## MgTaNiIr (space group #216)
r2SCAN results
electron occupation of the 5d subshell per tantalum atom: 4.1
occupied Ta 5d band center relative to the valence band maximum: -3.24 eV
electron occupation of the 3d subshell per nickel atom: 8.8
occupied Ni 3d band center relative to the valence band maximum: -2.51 eV
electron occupation of the 5d subshell per iridium atom: 8.1
occupied Ir 5d band center relative to the valence band maximum: -3.60 eV

## DyZnTl (space group #194)
r2SCAN results
electron occupation of the 6p subshell per thallium atom: 2.9
centre of gravity of the occupied Tl 6p states with respect to the Fermi energy: -2.26 eV

## CoSiF6·6H2O (space group P-1)
r2SCAN+U+rVV10 results
electron occupation of the 2p subshell per oxygen atom: 5.1
occupied O 2p band center relative to the valence band maximum: -4.67 eV
electron occupation of the 2p subshell per fluorine atom: 5.6
occupied F 2p band center relative to the valence band maximum: -4.58 eV

## Bi2ScS4Br (space group #12)
r2SCAN+rVV10 results
electron occupation of the 4p subshell per bromine atom: 5.5
occupied Br 4p band center relative to the valence band maximum: -1.62 eV

## LaPdAuIn2 (space group P4/nmm)
r2SCAN results
electron occupation of the 5d subshell per gold atom: 9.5
centre of gravity of the occupied Au 5d states with respect to the Fermi energy: -5.00 eV
electron occupation of the 5s subshell per indium atom: 1.2
centre of gravity of the occupied In 5s states with respect to the Fermi energy: -5.79 eV
electron occupation of the 5p subshell per indium atom: 2.2
centre of gravity of the occupied In 5p states with respect to the Fermi energy: -2.66 eV

## BaCo6As4 (space group #139)
r2SCAN results
electron occupation of the 5p subshell per barium atom: 6.0
centre of gravity of the occupied Ba 5p states with respect to the Fermi energy: -14.01 eV
electron occupation of the 3d subshell per cobalt atom: 8.0
centre of gravity of the occupied Co 3d states with respect to the Fermi energy: -1.69 eV
electron occupation of the 4s subshell per arsenic atom: 1.6
centre of gravity of the occupied As 4s states with respect to the Fermi energy: -12.14 eV

## Cs3TlCd2Br8 (space group P-3m1)
r2SCAN+rVV10 results
electron occupation of the 5p subshell per cesium atom: 6.0
occupied Cs 5p band center relative to the valence band maximum: -7.41 eV
electron occupation of the 6s subshell per thallium atom: 1.9
occupied Tl 6s band center relative to the valence band maximum: -3.37 eV
electron occupation of the 6p subshell per thallium atom: 0.9
electron occupation of the 4d subshell per cadmium atom: 10

## LaIn6Bi (space group #65)
r2SCAN results
electron occupation of the 5d subshell per lanthanum atom: 2.3
centre of gravity of the occupied La 5d states with respect to the Fermi energy: -2.35 eV
electron occupation of the 4f subshell per lanthanum atom: 0.2
centre of gravity of the occupied La 4f states with respect to the Fermi energy: -1.20 eV
electron occupation of the 5s subshell per indium atom: 1.3
centre of gravity of the occupied In 5s states with respect to the Fermi energy: -4.84 eV

## Mn2Rh3Zn (space group #65)
r2SCAN results
electron occupation of the 3d subshell per manganese atom: 5.5
centre of gravity of the occupied Mn 3d states with respect to the Fermi energy: -2.74 eV
electron occupation of the 4d subshell per rhodium atom: 8.5
centre of gravity of the occupied Rh 4d states with respect to the Fermi energy: -2.45 eV
electron occupation of the 3d subshell per zinc atom: 10
centre of gravity of the occupied Zn 3d states with respect to the Fermi energy: -6.89 eV

## Hf2Ni9Te (space group #123)
r2SCAN results
electron occupation of the 5d subshell per hafnium atom: 3.2
centre of gravity of the occupied Hf 5d states with respect to the Fermi energy: -3.35 eV
electron occupation of the 3d subshell per nickel atom: 8.9
centre of gravity of the occupied Ni 3d states with respect to the Fermi energy: -2.07 eV
electron occupation of the 5s subshell per tellurium atom: 1.7
centre of gravity of the occupied Te 5s states with respect to the Fermi energy: -13.54 eV

## NH4B3O5 (space group #15)
r2SCAN results
electron occupation of the 2p subshell per oxygen atom: 4.9
occupied O 2p band center relative to the valence band maximum: -3.22 eV

## Ca2Pt6AsP (space group #59)
r2SCAN results
electron occupation of the 5d subshell per platinum atom: 9.0
centre of gravity of the occupied Pt 5d states with respect to the Fermi energy: -3.34 eV
electron occupation of the 4s subshell per arsenic atom: 1.6
centre of gravity of the occupied As 4s states with respect to the Fermi energy: -12.31 eV
electron occupation of the 4p subshell per arsenic atom: 3.7
centre of gravity of the occupied As 4p states with respect to the Fermi energy: -4.70 eV

## Pt2Sn5 (space group #166)
r2SCAN results
electron occupation of the 5d subshell per platinum atom: 9.0
centre of gravity of the occupied Pt 5d states with respect to the Fermi energy: -4.10 eV
electron occupation of the 5s subshell per tin atom: 1.5
centre of gravity of the occupied Sn 5s states with respect to the Fermi energy: -7.52 eV
electron occupation of the 5p subshell per tin atom: 2.5
centre of gravity of the occupied Sn 5p states with respect to the Fermi energy: -3.95 eV

## Li3LaP2 (space group #164)
r2SCAN results
electron occupation of the 5d subshell per lanthanum atom: 2.0
electron occupation of the 4f subshell per lanthanum atom: 0.2
occupied La 4f band center relative to the valence band maximum: -1.13 eV
electron occupation of the 3p subshell per phosphorus atom: 4.4
occupied P 3p band center relative to the valence band maximum: -1.68 eV

## Au4SiSb (space group #2)
r2SCAN results
electron occupation of the 5d subshell per gold atom: 9.7
centre of gravity of the occupied Au 5d states with respect to the Fermi energy: -4.85 eV
electron occupation of the 3p subshell per silicon atom: 3.1
centre of gravity of the occupied Si 3p states with respect to the Fermi energy: -4.52 eV
electron occupation of the 5s subshell per antimony atom: 1.9
centre of gravity of the occupied Sb 5s states with respect to the Fermi energy: -9.14 eV

## LiTlCoF6 (space group P42nm)
r2SCAN+U results
electron occupation of the 2p subshell per fluorine atom: 5.7
occupied F 2p band center relative to the valence band maximum: -3.64 eV

## C12H16N2O4S2 (space group #4)
r2SCAN+rVV10 results
electron occupation of the 2p subshell per carbon atom: 2.7
occupied C 2p band center relative to the valence band maximum: -5.32 eV
electron occupation of the 1s subshell per hydrogen atom: 0.6
occupied H 1s band center relative to the valence band maximum: -6.06 eV
electron occupation of the 2p subshell per oxygen atom: 4.7
occupied O 2p band center relative to the valence band maximum: -3.86 eV

## InTe2 (space group Cmcm)
r2SCAN+rVV10 results
electron occupation of the 5s subshell per indium atom: 1.2
centre of gravity of the occupied In 5s states with respect to the Fermi energy: -5.72 eV
electron occupation of the 5p subshell per indium atom: 1.8
electron occupation of the 5s subshell per tellurium atom: 1.8
centre of gravity of the occupied Te 5s states with respect to the Fermi energy: -11.00 eV
electron occupation of the 5p subshell per tellurium atom: 4.2

## La3N2Se (space group #63)
r2SCAN results
electron occupation of the 5d subshell per lanthanum atom: 1.5
centre of gravity of the occupied La 5d states with respect to the Fermi energy: -3.19 eV
electron occupation of the 4f subshell per lanthanum atom: 0.2
centre of gravity of the occupied La 4f states with respect to the Fermi energy: -2.76 eV
electron occupation of the 2p subshell per nitrogen atom: 3.8
centre of gravity of the occupied N 2p states with respect to the Fermi energy: -3.04 eV

## Cs2PdAt2Cl4 (space group I4/mmm)
r2SCAN+rVV10 results
electron occupation of the 3p subshell per chlorine atom: 5.5
occupied Cl 3p band center relative to the valence band maximum: -2.56 eV

## BaSbSe2F (space group #129)
r2SCAN+rVV10 results
electron occupation of the 5p subshell per barium atom: 6.0
occupied Ba 5p band center relative to the valence band maximum: -12.03 eV
electron occupation of the 5s subshell per antimony atom: 1.9
occupied Sb 5s band center relative to the valence band maximum: -8.77 eV
electron occupation of the 5p subshell per antimony atom: 2.2
occupied Sb 5p band center relative to the valence band maximum: -3.46 eV

## Rb7ZrP4 (space group #31)
r2SCAN+rVV10 results
electron occupation of the 4p subshell per rubidium atom: 6.0
centre of gravity of the occupied Rb 4p states with respect to the Fermi energy: -11.93 eV
electron occupation of the 4d subshell per zirconium atom: 2.9
electron occupation of the 3p subshell per phosphorus atom: 4.4
centre of gravity of the occupied P 3p states with respect to the Fermi energy: -0.89 eV

## Y8Al3Ge9 (space group #12)
r2SCAN results
electron occupation of the 4d subshell per yttrium atom: 2.1
centre of gravity of the occupied Y 4d states with respect to the Fermi energy: -2.07 eV
electron occupation of the 3p subshell per aluminum atom: 2.1
centre of gravity of the occupied Al 3p states with respect to the Fermi energy: -3.34 eV
electron occupation of the 4s subshell per germanium atom: 1.3
centre of gravity of the occupied Ge 4s states with respect to the Fermi energy: -8.57 eV

## TlScP2S6 (space group #43)
r2SCAN+rVV10 results
electron occupation of the 6s subshell per thallium atom: 2.0
occupied Tl 6s band center relative to the valence band maximum: -3.47 eV
electron occupation of the 6p subshell per thallium atom: 0.9
electron occupation of the 3d subshell per scandium atom: 1.6
electron occupation of the 3p subshell per phosphorus atom: 2.9
electron occupation of the 3p subshell per sulfur atom: 4.5

## copper selenophosphate (space group #215)
r2SCAN results
electron occupation of the 3d subshell per copper atom: 9.7
centre of gravity of the occupied Cu 3d states with respect to the Fermi energy: -2.35 eV
electron occupation of the 3p subshell per phosphorus atom: 2.9
electron occupation of the 4p subshell per selenium atom: 4.6
centre of gravity of the occupied Se 4p states with respect to the Fermi energy: -3.98 eV

## Mn2PdCuN (space group P4/mmm)
r2SCAN results
electron occupation of the 3d subshell per manganese atom: 5.5
centre of gravity of the occupied Mn 3d states with respect to the Fermi energy: -3.32 eV
electron occupation of the 4d subshell per palladium atom: 9.5
centre of gravity of the occupied Pd 4d states with respect to the Fermi energy: -3.21 eV
electron occupation of the 3d subshell per copper atom: 9.6
centre of gravity of the occupied Cu 3d states with respect to the Fermi energy: -3.44 eV

## LaPdAgAu (space group #160)
r2SCAN results
electron occupation of the 5d subshell per lanthanum atom: 2.1
centre of gravity of the occupied La 5d states with respect to the Fermi energy: -2.58 eV
electron occupation of the 4f subshell per lanthanum atom: 0.2
centre of gravity of the occupied La 4f states with respect to the Fermi energy: -2.50 eV
electron occupation of the 4d subshell per palladium atom: 9.4
centre of gravity of the occupied Pd 4d states with respect to the Fermi energy: -2.62 eV

## CeAu2Si2 (space group #139)
r2SCAN results
electron occupation of the 5d subshell per cerium atom: 2.3
centre of gravity of the occupied Ce 5d states with respect to the Fermi energy: -3.02 eV
electron occupation of the 4f subshell per cerium atom: 1.2
centre of gravity of the occupied Ce 4f states with respect to the Fermi energy: -0.37 eV
electron occupation of the 5d subshell per gold atom: 9.6
centre of gravity of the occupied Au 5d states with respect to the Fermi energy: -5.63 eV

## Cs3K3Te4Se2 (space group #189)
r2SCAN+rVV10 results
electron occupation of the 5p subshell per cesium atom: 6.0
occupied Cs 5p band center relative to the valence band maximum: -8.38 eV
electron occupation of the 3p subshell per potassium atom: 6.0
occupied K 3p band center relative to the valence band maximum: -14.19 eV
electron occupation of the 5s subshell per tellurium atom: 1.8
occupied Te 5s band center relative to the valence band maximum: -10.16 eV

## GdHPo (space group P-6m2)
r2SCAN results
electron occupation of the 5d subshell per gadolinium atom: 2.1
occupied Gd 5d band center relative to the valence band maximum: -2.27 eV
electron occupation of the 4f subshell per gadolinium atom: 7.1
occupied Gd 4f band center relative to the valence band maximum: -4.96 eV
electron occupation of the 1s subshell per hydrogen atom: 1.2
occupied H 1s band center relative to the valence band maximum: -3.17 eV

## CeScO3 (space group Pnma)
r2SCAN+U results
electron occupation of the 2p subshell per oxygen atom: 4.9
occupied O 2p band center relative to the valence band maximum: -4.13 eV

## K3BiOs2O9 (space group #164)
r2SCAN results
electron occupation of the 3p subshell per potassium atom: 6.0
centre of gravity of the occupied K 3p states with respect to the Fermi energy: -12.90 eV
electron occupation of the 6s subshell per bismuth atom: 1.7
centre of gravity of the occupied Bi 6s states with respect to the Fermi energy: -8.53 eV
electron occupation of the 6p subshell per bismuth atom: 1.1
centre of gravity of the occupied Bi 6p states with respect to the Fermi energy: -5.65 eV